Calculated properties

| compound | symmetry | functional | second-order elastic constant C44 [GPa] | second-order elastic constant C55 [GPa] | second-order elastic constant C66 [GPa] | second-order elastic constant C15 [GPa] | second-order elastic constant C25 [GPa] | second-order elastic constant C35 [GPa] |
|---|---|---|---|---|---|---|---|---|
| C13H19NO3 | P21, monoclinic | r2SCAN+rVV10 | 10.4 | 10.1 | 8.5 | 4.6 | 1.0 | 6.5 |